crystal & symmetry & theory & result \\
\hline
tetragonal V$_{5}$Cr$_{3}$ & P4/mmm, tetragonal & PBEsol & unit cell volume 97.37 Å³; number of formula units Z 1 \\
orthorhombic BaFe$_{2}$Se$_{3}$ & Pmc2$_{1}$, orthorhombic & r2SCAN+rVV10 & cell volume V 593.8 Å³; number of formula units Z 4; volume per atom 24.74 Å³ \\
CaCoF4 & Cmmm & PBEsol+U & unit cell volume (12 atoms) 161.0 Å³; volume per atom 13.42 Å³ \\
monoclinic Hf$_{2}$GeSiO$_{8}$ & Pm, monoclinic & PBE & unit cell volume 129.3 Å³; number of atoms in the cell 12 \\